According to PET-MAD-S 1.6+D3(BJ) (machine-learned potential), orthorhombic O3 Y2 (Pbcn, #60) has a unit cell volume of 279.9 Å³, a number of atoms in the cell of 20 and a volume per atom of 14.00 Å³. At the MACE-MPA-0 (machine-learned potential) level, rhombohedral ordered Sn₀.₅Ge₀.₅S (R3̄m, #166) shows a unit cell volume (hexagonal axes, 12 atoms) of 270.8 Å³ and a volume per atom of 22.57 Å³. At the r2SCAN meta-GGA level, KNaMg2P2 (P4mm) shows a unit cell volume of 139.8 Å³ and a number of atoms in the cell of 6. At the r²SCAN+rVV10 level, monoclinic As1 Ca3 P2 S3 Y3 (Cm, #8) shows a unit cell volume (24 atoms) of 561.4 Å³. According to r²SCAN+rVV10, Ti3InB (Pm-3m) has a unit cell volume of 80.05 Å³, a number of atoms in the cell of 5 and a volume per atom of 16.01 Å³. According to r2SCAN meta-GGA, cubic Fe1 Ga1 V6 (Pm3̄, #200) has a unit cell volume (8 atoms) of 103.8 Å³ and a volume per atom of 12.97 Å³. At the Stillinger-Weber (force field) level, monoclinic Cd3 Hg3 S4 Se2 (Cm, #8) shows a unit cell volume of 622.0 Å³ and a number of atoms in the cell of 24. At the WC level, Cu3Ge (P63/mmc) shows a unit cell volume of 99.20 Å³ and a number of formula units Z of 2.